Computed values

TaSbO₅ (Cmmm, No. 65) / SevenNet-l3i5 (machine-learned potential) / unit-cell volume 395.3 Å³ / number of formula units Z 4